Computed values

crystal & theory & remark & result \\
\hline
MnAs (10-10) on a Ta3S2 (010) substrate & r2SCAN+rVV10 & - & work of separation 0.50 J/m²; shortest distance across 2.45 Å; contact potential -0.04 eV \\
Ta3B2 (110) on an Ag (111) substrate & r2SCAN+rVV10 & - & work of separation 3.03 J/m²; shortest distance across 2.65 Å; contact potential 0.452 eV \\
KCl (100) on a cubic GaN (100) substrate & r2SCAN+rVV10 & - & work of separation 1.12 J/m²; shortest distance across 2.36 Å; interface dipole -1.36 eV \\
KZnF3 (100) on a Cu2CdSnS4 (001) substrate & r2SCAN+rVV10 & - & work of separation 0.546 J/m²; shortest distance across 2.22 Å; interface dipole 0.239 eV \\
PbF2 (111) (fluorite structure)–Ta (110) interface & r2SCAN+rVV10 & the interface didn't stay intact; this method failed its lab check & work of separation 1.62 J/m²; work of adhesion (at most twice the metal's surface energy) 1.62 J/m²; contact angle 116 degrees \\
ilmenite-type CaSnO3 (01-12) on a Si (110) substrate & r2SCAN+rVV10 & - & work of separation 1.85 J/m²; shortest distance across 1.62 Å; interface dipole -2.12 eV \\
Ca3SnO (110) on a KErS2 (10-14) substrate & r2SCAN+rVV10 & - & work of separation 0.57 J/m²; shortest distance across 2.70 Å; interface dipole 0.05 eV \\
P-3m1 Ta2C(01-11) on P6/mmm SrAg5(10-10) & r2SCAN+rVV10 & - & work of separation 2.14 J/m²; shortest distance across 2.53 Å; contact potential 0.40 eV \\